Simulation summary

compound & space group & system & functional & remark & result & expt. \\
\hline
CaGe3Se4 & Pm & - & HSE06 & - & computed bandgap energy 0.98 eV & - \\
ErPt2Si2 & P4/nmm & (001) surface, ending in Er over Pt and, on the other side, ending in Si over 2 Pt & r2SCAN & - & mean surface energy γ 1.78 J/m2; mean direction-averaged surface stress (tensile positive) 0.1 N/m & - \\
film of orthorhombic InS(100) on cubic TlBr(110) & - & - & r2SCAN+rVV10 & - & work of separation 0.15 J/m2; minimum atom–atom distance between film and substrate 3.37 angstrom; interfacial dipole -0.26 eV & - \\
MgTi$_{2}$O$_{4}$ & P1 & - & r2SCAN+U & - & average volume of magnesium atoms by Bader partitioning 5.2 Å³; average volume of titanium atoms by Bader partitioning 8.2 Å³; average volume of oxygen atoms by Bader partitioning 14.2 Å³ & - \\
Nb2CrMn3 & R-3m & - & r2SCAN + spin-orbit coupling & - & spin-only magnetisation 0.64 T & - \\
scandium(III) oxide & C2/m & lattice parameters set to Ga$_{2}$O$_{3}$ values & r2SCAN & doubtful: a control may not isolate what it is meant to, or may not be quite as described & lowest zone-centre optic mode frequency (negative when imaginary) 138.7 cm^-1; average electronic part of the relative permittivity 4.472 & unstrained Sc2O3 (Ia-3): electronic permittivity = 3.96 (square of refractive index) \\
Bi$_{3}$SbS$_{6}$ & Cmc2$_{1}$ & - & r2SCAN+rVV10 & - & n(Bi 6s) per atom summed over filled states 2.0; bismuth 6s band centre (filled states only, valence band top at zero) -10.27 eV; n(Bi 6p) per atom summed over filled states 2.1; n(Sb 5s) per atom summed over filled states 1.9; antimony 5s band centre (filled states only, valence band top at zero) -8.35 eV; n(Sb 5p) per atom summed over filled states 2.4 & - \\
Rb$_{2}$Ca(SeO$_{3}$)$_{2}$ & R-3m & - & r2SCAN & - & average volume of rubidium atoms by Bader partitioning 24.6 Å³; average volume of calcium atoms by Bader partitioning 11.9 Å³; average volume of selenium atoms by Bader partitioning 15.7 Å³; average volume of oxygen atoms by Bader partitioning 16.9 Å³ & - \\
CrPoBr & P3m1 & - & r2SCAN+rVV10 shifted to the HSE06 gap & - & long-wavelength index of refraction 2.90; ε$_{inf}$ 8.43; n at 589 nm 4.02; Δn(λ → ∞) 0.381; birefringence at 589 nm 0.657; direct absorption onset at α = 1 μm⁻¹ 1.93 eV & - \\
ZnInAlSe4 & I-4 & holes & HSE06 + spin-orbit coupling & - & Seebeck coefficient at 300 K and a carrier concentration of 1e+18 cm⁻³ 456 μV/K; Seebeck coefficient at 300 K and a carrier concentration of 1e+19 cm⁻³ 275 μV/K; Seebeck coefficient at 300 K and a carrier concentration of 1e+20 cm⁻³ 156 μV/K; Seebeck coefficient at 300 K and a carrier concentration of 1e+21 cm⁻³ 76 μV/K & - \\
Al$_{3}$RhS$_{6}$ & R-3 & - & r2SCAN shifted to the HSE06 gap & - & computed excess of the optical onset over the energy gap 0.26 eV; direct absorption onset at α = 10 μm⁻¹ 2.50 eV; direct optical absorption coefficient α at λ = 589 nm 0.00 per μm; ideal PCE at 0.5 μm absorber thickness (direct transitions only) 15.8 % & - \\
Sr$_{2}$IrTaO$_{6}$ & Fm-3m & - & r2SCAN & - & elastic constant C$_{11}$ 403 GPa; elastic constant C$_{12}$ 94.7 GPa; elastic constant C$_{44}$ 55.9 GPa & - \\